formula; space group; system; method; γ [mJ/(mol K²)]; lab value
La2Rh3Al; R-3m; -; PBEsol+DMFT; 5.796; -
2H-VSe2; -; atomically thin sheet, 1 monolayer; PBEsol+DMFT; 17.412; -
Co8Pt3; C2/m; -; PBEsol+DMFT; 204.1; -
TiMoC (11-20); R3m; thickness t = 4.5 Å; PBEsol+DMFT; 10.548; -
RhGeO4; Cmmm; -; PBEsol+DMFT; 14.238; -
TaMoSi3C5; R3m; -; PBEsol+DMFT; 10.85; -
CaIrPd; Imma; -; PBEsol+DMFT; 3.786; -
FeTi2Te4; C2/m; -; PBEsol+DMFT; 30.198; -
TiN; -; -; PBEsol+DMFT; 2.348; Sommerfeld coefficient 2.5 mJ/(mol K²) (low-temperature specific heat)
ordered TaW0.5Mo0.5N2; Amm2; -; PBEsol+DMFT; 4.288; -
CaPdN; P42/mmc; -; PBEsol+DMFT; 3.369; -
C15 LaFe2; -; -; PBEsol+DMFT; 80.85; -